Simulation summary

With r2SCAN, we obtain for Pt1 Si1 (space group Cmcm, No. 63) an optical reflectivity R at 450 nm of 49 %, an optical reflectivity R at 550 nm of 45 %, an optical reflectivity R at 633 nm of 44 % and an optical reflectivity R at 650 nm of 44 %.